Calculated properties

DFT-PBE run on HfWO4 (space group Pmn2_1) finished: cell volume V = 146.3 Å³, number of atoms in the cell = 12, volume per atom = 12.20 Å³
DFT-PBEsol run on InSb2Te (space group P-1) finished: conventional cell volume = 235.3 Å³, number of formula units Z = 2, volume per atom = 29.41 Å³
DFT-PBEsol run on WGeSi (space group I4mm) finished: unit cell volume = 85.01 Å³, number of formula units Z = 2
r2SCAN+rVV10 run on ZrTiSe4 (space group P2/m) finished: unit-cell volume (6 atoms) = 143.5 Å³
DFT-HSE06 run on SnSi4C5 (space group Imm2) finished: cell volume = 224.7 Å³, number of formula units Z = 2, volume per atom = 11.23 Å³
r2SCAN+D3(BJ) run on COS (space group R3m) finished: volume of the conventional unit cell (hexagonal axes, 9 atoms) = 187.4 Å³
MACE-MPA-0 (machine-learned potential) run on YZrSnC (space group P63mc) finished: volume of the conventional unit cell (Z = 2) = 159.0 Å³, volume per atom = 19.87 Å³
DFT-PBEsol run on InAl5P6 (space group Pmm2) finished: cell volume = 254.3 Å³, number of formula units Z = 1
DFT-r2SCAN run on CdSO3 (space group R-3) finished: volume of the unit cell (hexagonal axes, 90 atoms) = 1284 Å³
r2SCAN+SOC run on Cd4HgS5 (space group I-4m2) finished: cell volume = 508.8 Å³, number of formula units Z = 2
PET-OMat-S (machine-learned potential) run on ordered GaAs0.8Sb0.2 (space group Cm) finished: conventional cell volume = 499.9 Å³, number of atoms in the cell = 20, volume per atom = 24.99 Å³
DFT-PBE run on FeCo8Se4S4 (space group I4/mmm) finished: unit cell volume = 509.7 Å³, number of formula units Z = 2, volume per atom = 14.99 Å³
DFT-PBE run on TaNbC2 (space group R-3m) finished: cell volume V (hexagonal axes) = 135.0 Å³, number of formula units Z = 3, volume per atom = 11.25 Å³
DFT-PBE run on rock-salt SrSe finished: unit cell volume (Z = 4) = 250.1 Å³
DFT-r2SCAN run on Ru3Al2 (space group I4/mmm) finished: unit cell volume = 133.3 Å³, number of formula units Z = 2
r2SCAN+rVV10 run on Ba2SnSbO6 (space group P4/mmm) finished: unit cell volume = 292.0 Å³, number of atoms in the cell = 20
r2SCAN+rVV10 run on TiTaO4 (space group Cmmm) finished: volume of the unit cell = 133.6 Å³, number of formula units Z = 2
HSEsol run on CdAlSbTe (space group Cc) finished: unit-cell volume = 498.4 Å³, number of atoms in the cell = 16, volume per atom = 31.15 Å³
DFT-PBE run on Heusler Pd2HfIn finished: conventional cell volume (16 atoms) = 286.9 Å³
PBE+D3(BJ) run on W2Mo2Se7Te (space group Pm) finished: volume of the unit cell = 244.7 Å³, number of formula units Z = 1
DFT-PBEsol run on LiBrF6 (space group R-3m) finished: volume of the unit cell (hexagonal axes, 24 atoms) = 406.8 Å³
DFT-r2SCAN run on KNbO3 (space group C2/m) finished: unit cell volume (20 atoms) = 316.5 Å³
r2SCAN+rVV10 run on LaAlSiS5 (space group P2_1/c) finished: volume of the unit cell (32 atoms) = 744.0 Å³
DFT-r2SCAN run on Zr6NiSn2 (space group P-62m) finished: cell volume (9 atoms) = 193.7 Å³
DFT-r2SCAN run on Mg2CoCuN2 (space group Pmmm) finished: cell volume V = 73.56 Å³, number of formula units Z = 1
MS-B86bl run on CuAl2PSe2 (space group I-4m2) finished: cell volume V = 258.6 Å³, number of atoms in the cell = 12, volume per atom = 21.55 Å³
vdW-DF run on CsKRb2Te2 (space group P-3m1) finished: cell volume = 269.2 Å³, number of formula units Z = 1
DFT-r2SCAN run on AgCrO4 (space group Cmcm) finished: volume of the unit cell = 335.5 Å³, number of formula units Z = 4, volume per atom = 13.98 Å³
DFT-PBE run on YGa4N5 (space group Immm) finished: volume of the unit cell (Z = 2) = 217.7 Å³, volume per atom = 10.89 Å³
SevenNet-0 (machine-learned potential) run on TiNbO4 (space group I-4m2) finished: conventional cell volume (12 atoms) = 152.1 Å³
rev-vdW-DF2 run on Ge2H3ICl2 (space group P1) finished: volume of the conventional unit cell (Z = 1) = 183.4 Å³
PET-OMat-S (machine-learned potential) run on SnPS3 (space group P2_1/c) finished: volume of the unit cell (Z = 4) = 484.3 Å³, volume per atom = 24.22 Å³